PET-OMat-S (machine-learned potential) predicts that Al2 Nb1 Ru3 in Cmmm, orthorhombic has a unit cell volume of 173.5 Å³ and a number of formula units Z of 2.